Within PBEsol, orthorhombic Cu5 Pt1 (#65) is found to have a unit cell volume of 145.4 Å³ and a number of atoms in the cell of 12.
rhombohedral Co15 Ga2 Pr2 (#166) was studied in PBE, where its unit cell volume (hexagonal axes, 57 atoms) equals 763.2 Å³.
Cu2FeSnS4 (I-42m) was studied in LDA, where its cell volume equals 297.3 Å³ and its number of atoms in the cell equals 16.
orthorhombic Cs2 Ge3 Te8 Zn1 (#19) was studied in PBEsol, where its conventional cell volume (Z = 4) equals 1957 Å³.
cubic La1 Li1 (#221) was studied in PBEsol, where its volume of the unit cell (Z = 1) equals 55.69 Å³ and its volume per atom equals 27.84 Å³.
Within r2SCAN, tetragonal Al2 C1 S1 (#115) is found to have a conventional cell volume of 60.65 Å³ and a number of formula units Z of 1.
cubic Ag2 Al1 Mg1 (#225) was studied in LDA, where its unit cell volume equals 256.2 Å³ and its number of formula units Z equals 4.
ZrRuAg2 (I4/mmm) was studied in HSE06, where its unit cell volume (8 atoms) equals 134.9 Å³.